Simulation summary

r2SCAN gives orthorhombic CoDySi (space group Pnma) a density of electronic states at ε_F of 0.65 per eV per atom.
r2SCAN gives tetragonal IrRh3La2Si4 (space group P-4m2) a density of electronic states at ε_F of 0.64 per eV per atom.
r2SCAN gives CaFe2O4-type strontium scandate (at 600 K) a median mean free path of heat-carrying phonons of 11 nm, a median group velocity of heat-carrying phonons of 3.8 km/s and a median relaxation time τ of the heat carriers of 2.9 ps.
r2SCAN gives Sr4Sn3O10 (space group I4/mmm) (remark: has imaginary modes) a phonon ω_min (imaginary modes negative) of -159 cm⁻¹, an upper limit of the phonon spectrum of 823 cm⁻¹ and a highest zone-center longitudinal optical phonon frequency of 783 cm⁻¹.
r2SCAN gives the double perovskite TiMnLa2O6(111) surface a surface ionization potential (IP) of 4.11 eV.
r2SCAN+U gives monoclinic Cr2Cs6O7 (space group P21/c) a single-axis rms displacement u_rms (Cs, 0 K) of 0.047 Å, a single-axis rms displacement u_rms (Cr, 0 K) of 0.043 Å and a single-axis rms displacement u_rms (O, 0 K) of 0.074 Å.
r2SCAN predicts that YbOs2Si2 (space group I4/mmm) has an Yb spin moment magnitude (with SOC) of 0.21 μB.
r2SCAN gives rhombohedral PdSrF6 (space group R-3) an α_e of 8.86, a dimensionless Fröhlich hole–phonon coupling constant of 9.45 and an average energy of the polar longitudinal-optic modes of 36 meV.
r2SCAN+rVV10 predicts that BiSn4Te7 (space group P-3m1) has a V/N of 32.4 Å³/atom.
r2SCAN predicts that orthorhombic Pb3SnSe2Te2 (space group Fmm2) has a lowest zone-centre optic mode frequency (negative when imaginary) of -33.29 cm⁻¹.
r2SCAN gives Li2CaPuS4 (space group I-4m2) an electric field gradient V_zz at Ca of 0.74 ×10²¹ V/m², a η of the EFG at Ca of 0.35, an absolute value of the nuclear quadrupole coupling constant of calcium of 0.734 MHz and a maximum calcium nuclear quadrupole resonance (NQR) frequency of 0.155 MHz.
r2SCAN predicts that rhombohedral Ga2InBSb4 (space group R3m) has a lowest zone-centre optic mode frequency (negative when imaginary) of 33.00 cm⁻¹.
r2SCAN+U predicts that tetragonal MoScBa2O6 (space group P42/mnm) has an ab-plane hole mass of 7.2 m_e and a hole eff. mass (c direction) of 1.3 m_e.
r2SCAN shifted to the HSE06 gap gives K4CdZnGe2 (space group C2/m) a zero-frequency electronic refractive index of 3.10, an ε_inf of 9.64, an index of refraction at 589 nm of 4.59, a double refraction at long wavelengths of 0.654, a birefringence Δn at 589 nm of 1.326 and a direct absorption onset at α = 1 μm⁻¹ of 0.94 eV.
HSE06 predicts that rhombohedral InB4N4P (space group R3m) has a density of electronic states g(E) within roughly 0.4 eV on either side of the Fermi level of 0.109 states/eV per atom.
HSE06+BSE predicts that alpha-krypton difluoride (at 8 GPa) has a lowest direct exciton binding energy of 3.529 eV and an E_X (lowest bright state) of 2.823 eV.